DFT-r2SCAN run on K4CdZnGe2 (space group C2/m) finished: average volume per atom = 32 Å³/atom
r²SCAN + spin-orbit coupling run on BaNbVO6 (space group P3), free carriers (electrons) (remark: The electrons are so heavy that they may hop rather than move in bands, which the calculation assumes) finished: largest ratio of power factor to scattering time at 300 K = 7.2 ×10¹⁰ W/(m K² s), largest ratio of power factor to scattering time at 600 K = 6.8 ×10¹⁰ W/(m K² s), largest ratio of power factor to scattering time at 900 K = 6.1 ×10¹⁰ W/(m K² s)